First-principles data

CeCr(BO$_3$)$_2$ (R-3, no. 148) | DFT-HSE06 | sizes of the largest moments within atomic spheres (Cr) 2.49 μB | sizes of the largest moments within atomic spheres (Ce) 0.96 μB
GaTa4Te8 (F-43m) | DFT-HSE06 | sizes of the largest moments within atomic spheres (Ta) 0.14 μB